DFT results

We ran r²SCAN+rVV10 on K3Br2Cl (P-3m1, trigonal) and found that its NN K–Cl separation is 3.15 Å and its NN K–Br separation is 3.25 Å.
We ran r²SCAN+U on BaCr2PaO8 (P-1, triclinic) and found that its NN Cr–O separation is 1.61 Å, its NN Pa–O separation is 2.09 Å and its NN Ba–O separation is 2.79 Å.
When MgPdP (P-62m, hexagonal) is calculated with r²SCAN, the NN Pd–P separation is 2.48 Å and the NN Mg–P separation is 2.71 Å.
We ran r²SCAN on Pd7SbTe2 (I4/mmm) and found that its NN Pd–Te separation is 2.69 Å, its nearest-neighbour Pd–Pd distance is 2.79 Å and its NN Pd–Sb separation is 2.79 Å.
When Zr2Ir3Si (R-3m) is calculated with r²SCAN, the NN Ir–Si separation is 2.49 Å and the NN Zr–Ir separation is 2.87 Å.
When Ni2Pt5Si (Pbam, orthorhombic) is calculated with r²SCAN, the NN Pt–Si separation is 2.46 Å and the NN Ni–Pt separation is 2.58 Å.
When FePd2F8 (C2/m, monoclinic) is calculated with r²SCAN+U, the NN Fe–F separation is 1.92 Å and the NN Pd–F separation is 1.94 Å.
When RbNaPa2S5 (I4/mcm, tetragonal) is calculated with r²SCAN+rVV10, the NN Na–S separation is 2.60 Å, the NN Pa–S separation is 2.69 Å and the NN Rb–S separation is 3.56 Å.
We ran r²SCAN+rVV10 on C6H18Br4N2Po (Cc, monoclinic) and found that its NN N–H separation is 1.03 Å, its NN H–C separation is 1.09 Å, its NN H–Br separation is 2.30 Å and its NN Po–Br separation is 2.80 Å.
When ZnMnGa4Se8 (C2, monoclinic) is calculated with r²SCAN+rVV10, the NN Ga–Se separation is 2.41 Å, the NN Zn–Se separation is 2.47 Å and the NN Mn–Se separation is 2.52 Å.
We ran r²SCAN on Ta2BS (P6_3/mmc, hexagonal) and found that its NN Ta–B separation is 2.25 Å and its NN Ta–S separation is 2.61 Å.
We ran r²SCAN on CePuMn2As2O2 (P4mm) and found that its NN Pu–O separation is 2.34 Å, its NN Ce–O separation is 2.36 Å and its NN Mn–As separation is 2.53 Å.
We ran r²SCAN on La8Pd4O21 (P6_3cm, hexagonal) and found that its NN Pd–O separation is 1.98 Å and its NN La–O separation is 2.37 Å.
We ran r²SCAN on RbKCdH4 (Cmcm, orthorhombic) and found that its NN Cd–H separation is 1.82 Å, its NN K–H separation is 2.71 Å and its NN Rb–H separation is 2.87 Å.
When Ni2TaAl (Fm-3m) is calculated with r²SCAN, the NN Ni–Al separation is 2.57 Å and the NN Ni–Ta separation is 2.57 Å.
When Mn8Ge2B3 (Pmmn) is calculated with r²SCAN, the nearest-neighbour B–B distance is 1.81 Å, the NN Mn–B separation is 2.14 Å and the NN Mn–Ge separation is 2.54 Å.
When ordered Ba0.25Sr0.75ZrSe3 (Pm, monoclinic) is calculated with r²SCAN+rVV10, the NN Zr–Se separation is 2.57 Å, the NN Sr–Se separation is 3.13 Å and the NN Ba–Se separation is 3.28 Å.
We ran r²SCAN on face-centered cubic thallium and found that its nearest-neighbour Tl–Tl distance is 3.48 Å.
When NaNiUSe3 (Cmcm, orthorhombic) is calculated with r²SCAN, the NN Ni–Se separation is 2.39 Å, the NN U–Se separation is 2.83 Å and the NN Na–Se separation is 3.10 Å.
We ran r²SCAN on Ti4FeCo (P4/mmm, tetragonal) and found that its NN Ti–Fe separation is 2.57 Å and its NN Ti–Co separation is 2.59 Å.
When La2HfVN5 (Cmc2_1, orthorhombic) is calculated with r²SCAN, the NN V–N separation is 1.73 Å, the NN Hf–N separation is 2.03 Å and the NN La–N separation is 2.52 Å.
When SrIn2SnCl6 (R3, rhombohedral) is calculated with r²SCAN+rVV10, the NN Sn–Cl separation is 2.74 Å, the NN Sr–Cl separation is 2.89 Å and the NN In–Cl separation is 2.95 Å.
When Ti5TaCo6 (Immm, orthorhombic) is calculated with r²SCAN, the NN Ti–Co separation is 2.58 Å and the NN Ta–Co separation is 2.61 Å.
We ran r²SCAN+rVV10 on Nb2PtSe4S2 (C2/m, monoclinic) and found that its NN Pt–S separation is 2.33 Å, its NN Pt–Se separation is 2.46 Å, its NN Nb–S separation is 2.48 Å and its NN Nb–Se separation is 2.62 Å.
When Rh2AlSi2 (P-3m1, trigonal) is calculated with r²SCAN, the NN Rh–Si separation is 2.37 Å and the NN Rh–Al separation is 2.51 Å.
We ran r²SCAN on YSc2Ni2 (Cmc2_1, orthorhombic) and found that its NN Sc–Ni separation is 2.50 Å and its NN Y–Ni separation is 2.98 Å.
When PuGe2 (I4_1/amd, tetragonal) is calculated with r²SCAN, the nearest-neighbour Ge–Ge distance is 2.47 Å and the NN Pu–Ge separation is 3.14 Å.
We ran r²SCAN on ScZr3P4 (P2/c, monoclinic) and found that its NN Sc–P separation is 2.63 Å and its NN Zr–P separation is 2.63 Å.
We ran r²SCAN+rVV10 on C16H12N2OS (P-1) and found that its NN C–H separation is 1.08 Å, its NN C–O separation is 1.23 Å, its NN C–N separation is 1.32 Å, its nearest-neighbour C–C distance is 1.37 Å and its NN C–S separation is 1.76 Å.
When La15Y4In (P4/mmm, tetragonal) is calculated with r²SCAN, the NN La–In separation is 3.64 Å, the nearest-neighbour La–La distance is 3.64 Å and the NN La–Y separation is 3.69 Å.
We ran r²SCAN on HfZr3Sb2P2 (P3m1) and found that its NN Hf–P separation is 2.58 Å, its NN Zr–P separation is 2.60 Å, its NN Hf–Sb separation is 2.93 Å and its NN Zr–Sb separation is 2.96 Å.
When CsCdPuTe3 (Cmcm, orthorhombic) is calculated with r²SCAN+rVV10, the NN Cd–Te separation is 2.80 Å, the NN Pu–Te separation is 3.17 Å and the NN Cs–Te separation is 3.81 Å.